{"formula": "AlCuSSe", "sg": "I2₁2₁2₁, no. 24", "case": "temperature: 600, carriers: holes, doping: 19", "xc": "r2SCAN meta-GGA", "longitudinal modulus used as AMSET input [GPa]": 127}
{"formula": "LaYCo2Ge4", "sg": "Amm2", "xc": "r2SCAN meta-GGA", "normalized volume derivative of the magnetic moment, (V/M)(dM/dV)": 3.69, "bulk modulus [GPa]": 102}
{"formula": "C₈H₉N₃O₂", "sg": "P1̄, no. 2", "xc": "r2SCAN+rVV10", "average electron effective mass [mₑ]": 9.20}
{"formula": "Zr₄ZnIn intermetallic", "sg": "C2/m, no. 12", "xc": "r2SCAN meta-GGA", "average atomic basin volume of zirconium from Bader analysis [Å^3]": 20.1, "average atomic basin volume of zinc from Bader analysis [Å^3]": 21.3, "average atomic basin volume of indium from Bader analysis [Å^3]": 26.7}
{"formula": "Cu₁₀Sn₃ intermetallic", "sg": "P6₃/m, no. 176", "xc": "r2SCAN+rVV10", "bulk modulus B [GPa]": 135}
{"formula": "calcium protactinium nitride Ca₂PaN₃", "sg": "Immm, no. 71", "xc": "r2SCAN meta-GGA", "formation energy [eV atom⁻¹]": -1.7}
{"formula": "IKN", "sg": "P2₁/c, no. 14", "xc": "r2SCAN+rVV10", "hull distance [meV per atom]": 44, "cohesive energy Ec [eV atom⁻¹]": 3.49, "calculated density [g/cm^3]": 2.51, "formation energy per atom including spin-orbit coupling [eV atom⁻¹]": -1.091}
{"formula": "U2SbTe", "sg": "R-3m", "xc": "r2SCAN+rVV10", "calculated density [g/cm^3]": 9.82, "decomposition energy (negative if stable) [meV per atom]": 5, "cohesive energy Ec [eV atom⁻¹]": 5.12, "D(EF) [per eV per atom]": 0.73}
{"formula": "scandium carbide Sc₃C₄", "sg": "P4/mnc, no. 128", "xc": "r2SCAN meta-GGA", "formation energy [eV atom⁻¹]": -0.6}
{"formula": "dysprosium orthotantalate (DyTaO₄)", "sg": "P2/c, no. 13", "xc": "r2SCAN meta-GGA", "C46 [GPa]": -4.5}
{"formula": "ScFeAl2", "sg": "P4/mmm", "xc": "DFT (PBEsol)", "remark": "doubtful: it relaxed to a cell whose proportions differ from the given one's by over 8%", "bulk modulus B [GPa]": 118}
{"formula": "rubidium calcium antimonide RbCaSb", "sg": "P4/nmm, no. 129", "xc": "r2SCAN+rVV10", "mean phonon frequency ⟨ω⟩ for Rb atoms [cm^-1]": 58, "mean phonon frequency ⟨ω⟩ for Ca atoms [cm^-1]": 168, "mean phonon frequency ⟨ω⟩ for Sb atoms [cm^-1]": 88}